Calculated properties

A (0 1 0)-oriented surface of Sr₂Co(PO₄)₂ (P2₁/c) (terminated by Sr over O) was studied in r2SCAN+U, where its surface energy per unit area equals 0.63 J m⁻².
The (013) surface of BaAg7Al (Imm2) was studied in r2SCAN, where its surface energy per unit area equals 0.74 J m⁻².
A (101̄0)-oriented surface of Co₅Ni (P6̄2m) (3.7 Å film) was studied in HSE06 (remark: doubtful: it includes the strain energy of another functional's geometry), where its surface energy per unit area equals 1.47 J m⁻².
A (0 1 0)-oriented surface of Ga₅As₃Se₃ (Pmm2) was studied in r2SCAN+rVV10, where its surface energy per unit area equals 0.76 J m⁻².
The (134) surface of Ti2B2O7 (C2/c) was studied in r2SCAN, where its surface energy per unit area equals 0.70 J m⁻².
Within LDA, a (1 1 0)-oriented surface of ordered NiGa₀.₈Al₀.₂ (P4/mmm) (8.2 Å film) (remark: doubtful: it includes the strain energy of another functional's geometry) is found to have a surface energy per unit area of 1.56 J m⁻².
Within r2SCAN, a (112̄0)-oriented surface of CuGeAsSe (R3m) (5.9 Å film) is found to have a surface energy per unit area of 0.57 J m⁻².
Within LDA, a (1 1 0)-oriented surface of Mg₈La (I4/mmm) (20.3 Å film) (remark: doubtful: it includes the strain energy of another functional's geometry) is found to have a surface energy per unit area of 0.81 J m⁻².